Formula; Symmetry; Case; Method; Median phonon MFP for thermal transport [nm]; Median vg (heat carriers) [km/s]; Median heat-carrier lifetime [ps]
FeRuTe₄; No. 10; at 300 K; r2SCAN; 80; 2.5; 32
Ba3Rh2O9; R-3c; at 300 K; r2SCAN; 14; 2.3; 6.5